First-principles data

LiTbO2 (Pnma), holes by DFT-HSE06 -> Seebeck coefficient at 900 K (doping 1e+18 per cm³) 893 μV/K, Seebeck coefficient at 900 K (doping 1e+19 per cm³) 695 μV/K, Seebeck coefficient at 900 K (doping 1e+20 per cm³) 496 μV/K, Seebeck coefficient at 900 K (doping 1e+21 per cm³) 298 μV/K
Au2Al2Bi (I4/mmm) by DFT-r2SCAN -> bulk modulus 98 GPa
orthorhombic InNi4 (Imma, No. 74) by DFT-PBEsol -> longitudinal speed of sound in a polycrystal 5.228 km/s, transverse speed of sound in a polycrystal 2.500 km/s, elastic Debye temperature 364.0 K
film of GeSe(100) on NaI(100) by r2SCAN+rVV10 -> work of separation 0.279 J/m², shortest distance across 3.42 Å, interface dipole 0.106 eV